r²SCAN run on WCr10 (space group C2/m) finished: volumetric mass density = 9.006 g/cm³, ⟨dNN⟩ = 2.453 angstrom, unit-cell edge length a = 9.054 angstrom, b-axis length = 2.874 angstrom, cell length c = 10.34 angstrom, β (conventional cell) = 105.2 degrees
HSE run on CaH4As2O8 (space group P-1), (1-10) facet, H-terminated, with O beneath, from the bulk band edges finished: surface ionization energy = 8.62 eV
r2SCAN+rVV10 run on film of face-centered cubic Ag(100) on cubic RbF(100), fit 2 finished: shortest distance across the interface = 2.65 angstrom, interfacial dipole = 1.48 eV
r²SCAN run on CaZnOSe (space group Cmc21) finished: electron DOS effective mass = 0.26 m₀, effective density of states in the conduction band at 300 K = 3.3e+18 cm⁻³, E_CB2 − E_CB1 = 1.34 eV, mh* = 0.51 m₀, hole density-of-states effective mass = 0.87 m₀, effective density of states in the valence band at 300 K = 2e+19 cm⁻³
r2SCAN+U run on Mn3B2O6 (space group Pnnm), at 600 K finished: a-axis phonon thermal conductivity κph = 2.5 W/(m K), b-axis lattice thermal conductivity = 2.5 W/(m K), c-axis lattice thermal conductivity = 2.2 W/(m K)
r2SCAN+rVV10 run on GaYF6 (space group C2/m) finished: formation energy per atom = -3.62 eV/atom
GGA-PBEsol run on CuCoIrSi (space group F-43m), neutral Cu_Ir defect, 32-atom cell finished: density of states N(E) averaged over approximately EF ± 0.4 eV = 0.640 states/eV per atom
r2SCAN + SOC run on AsSeS (space group P21) (remark: The undoped crystal's own electrons and holes change the coefficient by 10 μV/K or more up to 10¹⁸ per cm³ at 900 K, and the second set's often at heavier doping and lower temperature too. Those values hang on the gap, and on giving electrons and holes the same relaxation time. r2SCAN usually makes a gap too narrow. HSE06 gives these bands a gap of 1.90 eV) finished: intrinsic Seebeck coefficient along the direction of highest electrical conductivity at 900 K = 256 μV/K, intrinsic Seebeck coefficient along the second most conductive axis at 900 K = -271 μV/K, intrinsic S at T = 900 K along the principal axis with the smallest σ = -351 μV/K